Calculated properties

Within r2SCAN+U, CuMn(CO3)2 in P2/c is found to have a magnetic moment per atom of 0.0 μB/atom.

ZrFe2Co2Si2 in Pnnm, orthorhombic was studied in r2SCAN, where its magnetic moment per atom equals 1.1 μB/atom.

CdMn2GeO6 in R3, rhombohedral (in the MgMn2GeO6 lattice) was studied in r2SCAN, where its magnetic moment per atom equals 0.2 μB/atom.

Mg3MnO2(BO3)2 in C2/m was studied in r2SCAN+U, where its magnetic moment per atom equals 0.2 μB/atom.